{"compound": "CrB-type YCo", "space_group": "Cmcm", "method": "PBEsol+DMFT", "γ [mJ/(mol K²)]": 17.046}
{"compound": "HfAl2Ge", "space_group": "I4/mmm", "method": "r2SCAN, harmonic, at constant volume", "harmonic heat capacity C_V at 298 K (r2SCAN) [J/(mol K)]": 91.6}
{"compound": "monoclinic Pt₇Co₃", "space_group": "No. 12", "method": "PBEsol+DMFT", "γ [mJ/(mol K²)]": 175.0}
{"compound": "melt-quenched amorphous germanium-antimony-tellurium-sulfur (24 at.% Ge, 36 at.% Sb, 26 at.% Te and 14 at.% S)", "method": "r2SCAN+rVV10", "remark": "a learned potential made the glass", "phonon entropy at room temperature [k_B per atom]": 5.27, "zero-point vibrational energy [meV/atom]": 23.5}
{"compound": "Cu2GeO3", "space_group": "Imm2", "method": "r²SCAN", "energy above the ground-state hull [meV/atom]": 200, "cohesive energy [eV atom⁻¹]": 4.33, "electronic DOS g(E_F) [per eV per atom]": 0.017, "bare linear specific-heat coefficient γ_b [mJ/(mol K²)]": 0.24, "ρ [g/cm^3]": 5.79}
{"compound": "monoclinic Bi₄AuNi", "space_group": "No. 15", "method": "r2SCAN+rVV10", "energy above the ground-state hull [meV/atom]": 106, "cohesive energy [eV atom⁻¹]": 3.05, "electronic DOS g(E_F) [per eV per atom]": 0.57, "bare linear specific-heat coefficient γ_b [mJ/(mol K²)]": 7.98, "ρ [g/cm^3]": 11.95, "formation enthalpy with spin-orbit coupling [eV atom⁻¹]": 0.143}
{"compound": "melt-quenched amorphous SiC₀.₁₇₆ (2.364 g/cc)", "method": "r2SCAN+rVV10", "remark": "a learned potential made the glass", "phonon entropy at room temperature [k_B per atom]": 2.16, "zero-point vibrational energy [meV/atom]": 68.6}
{"compound": "hexagonal AsF₅ (arsenic pentafluoride)", "space_group": "No. 194", "method": "r2SCAN+rVV10", "lattice vibrational entropy at 50 K [J/(mol K)]": 37.2, "lattice vibrational entropy at 100 K [J/(mol K)]": 75.0, "lattice vibrational entropy at 200 K [J/(mol K)]": 129.6, "lattice vibrational entropy at 298 K [J/(mol K)]": 171.0, "lattice vibrational entropy at 600 K [J/(mol K)]": 259.8, "lattice vibrational entropy at 1000 K [J/(mol K)]": 332.4}
{"compound": "LaCoSi3", "space_group": "I4mm", "method": "PBEsol+DMFT", "γ [mJ/(mol K²)]": 4.930}
{"compound": "hexagonal Au₄Zr₃Ge₂", "space_group": "No. 189", "method": "r²SCAN", "energy above the ground-state hull [meV/atom]": 44, "cohesive energy [eV atom⁻¹]": 4.89, "electronic DOS g(E_F) [per eV per atom]": 0.41, "bare linear specific-heat coefficient γ_b [mJ/(mol K²)]": 8.73, "ρ [g/cm^3]": 11.98, "formation enthalpy with spin-orbit coupling [eV atom⁻¹]": -0.640}
{"compound": "chalcopyrite MgSnAs2", "space_group": "I-42d", "method": "PET-OMAD-S (machine-learned potential)", "frequency of the lowest Γ-point optical mode (negative values denote imaginary frequencies) [cm⁻¹]": 56.45, "mean coefficient of linear thermal expansion at room temperature [10⁻⁶/K]": 3.155, "Grüneisen parameter at room temperature": 0.329, "constant-pressure heat capacity (Cp) at room temperature [J/(mol K)]": 93.52, "S_298.15 [J/(mol K)]": 143.64}
{"compound": "rhombohedral Al₂NbC₃", "space_group": "No. 166", "method": "PET-MAD, harmonic, on a structure that the potential relaxed and DFT didn't", "ω_upper/ω_lower of the lowest phonon gap (MLIP, 1 if none)": 1.01, "vibrational zero-point energy calculated with a machine learning force field [meV/atom]": 86.1, "vibrational contribution to the entropy at T = 298 K (ML potential) [J/(mol K)]": 87.0}
{"compound": "monoclinic Cu₂Y₃Si₄", "space_group": "No. 12", "method": "r²SCAN", "energy above the ground-state hull [meV/atom]": 0.0, "cohesive energy [eV atom⁻¹]": 5.11, "electronic DOS g(E_F) [per eV per atom]": 0.40, "bare linear specific-heat coefficient γ_b [mJ/(mol K²)]": 8.46, "ρ [g/cm^3]": 5.00}
{"compound": "tetragonal In₂CuRh₄Fe", "space_group": "No. 123", "method": "r²SCAN", "energy above the ground-state hull [meV/atom]": 24, "cohesive energy [eV atom⁻¹]": 4.70, "electronic DOS g(E_F) [per eV per atom]": 0.31, "bare linear specific-heat coefficient γ_b [mJ/(mol K²)]": 5.84, "ρ [g/cm^3]": 10.69}
{"compound": "orthorhombic Ti₃O₃N₂", "space_group": "No. 63", "method": "r²SCAN", "lattice vibrational entropy at 50 K [J/(mol K)]": 4.0, "lattice vibrational entropy at 100 K [J/(mol K)]": 22.4, "lattice vibrational entropy at 200 K [J/(mol K)]": 74.4, "lattice vibrational entropy at 298 K [J/(mol K)]": 124.8, "lattice vibrational entropy at 600 K [J/(mol K)]": 240.8, "lattice vibrational entropy at 1000 K [J/(mol K)]": 336.8}
{"compound": "chalcopyrite copper gallium telluride (CuGaTe2)", "observed": "linear thermal expansion coefficient = 6.9 10⁻⁶/K", "method": "PBEsol", "mean coefficient of linear thermal expansion at room temperature [10⁻⁶/K]": 8.113, "Grüneisen parameter at room temperature": 0.925, "constant-pressure heat capacity (Cp) at room temperature [J/(mol K)]": 96.48, "S_298.15 [J/(mol K)]": 161.08}
{"compound": "triclinic C₁₂H₁₂Br₄CuN₂", "space_group": "No. 2", "system": "at p = 8 GPa", "method": "PBEsol+DMFT", "γ [mJ/(mol K²)]": 9.39}
{"compound": "hexagonal V₆Ge₂P", "space_group": "No. 189", "method": "PBEsol+DMFT", "γ [mJ/(mol K²)]": 34.362}
{"compound": "Ti4CuGaC2", "space_group": "P-6m2", "method": "r²SCAN", "energy above the ground-state hull [meV/atom]": 87, "cohesive energy [eV atom⁻¹]": 5.74, "electronic DOS g(E_F) [per eV per atom]": 0.52, "bare linear specific-heat coefficient γ_b [mJ/(mol K²)]": 9.76, "ρ [g/cm^3]": 5.46}
{"compound": "C6H6N2O8U", "space_group": "Pc", "method": "r2SCAN+rVV10", "lattice vibrational entropy at 50 K [J/(mol K)]": 34, "lattice vibrational entropy at 100 K [J/(mol K)]": 97, "lattice vibrational entropy at 200 K [J/(mol K)]": 214, "lattice vibrational entropy at 298 K [J/(mol K)]": 310, "lattice vibrational entropy at 600 K [J/(mol K)]": 547, "lattice vibrational entropy at 1000 K [J/(mol K)]": 775}
{"compound": "tetragonal PtS (platinum(II) sulfide)", "space_group": "No. 131", "observed": "heat capacity = 43.4 J/(mol K) (298.15 K), standard entropy = 55.06 J/(mol K) (298 K)", "method": "PBEsol", "mean coefficient of linear thermal expansion at room temperature [10⁻⁶/K]": 3.345, "Grüneisen parameter at room temperature": 0.712, "constant-pressure heat capacity (Cp) at room temperature [J/(mol K)]": 43.16, "S_298.15 [J/(mol K)]": 56.32}
{"compound": "CoPdSb2", "space_group": "P-3m1", "method": "r²SCAN", "energy above the ground-state hull [meV/atom]": 42, "cohesive energy [eV atom⁻¹]": 3.70, "electronic DOS g(E_F) [per eV per atom]": 0.47, "bare linear specific-heat coefficient γ_b [mJ/(mol K²)]": 4.44, "ρ [g/cm^3]": 9.16, "formation enthalpy with spin-orbit coupling [eV atom⁻¹]": -0.215}
{"compound": "Fe3Sn4", "space_group": "C2/m", "method": "PBEsol+DMFT", "γ [mJ/(mol K²)]": 131.25}
{"compound": "Sr8V6O19", "space_group": "C2", "method": "r2SCAN+U", "constant-volume heat capacity (Cv, 50 K) [J/(mol K)]": 112, "constant-volume heat capacity (Cv, 100 K) [J/(mol K)]": 307, "constant-volume heat capacity (Cv, 200 K) [J/(mol K)]": 548, "constant-volume heat capacity (Cv, 298 K) [J/(mol K)]": 663, "constant-volume heat capacity (Cv, 600 K) [J/(mol K)]": 776, "constant-volume heat capacity (Cv, 1000 K) [J/(mol K)]": 805}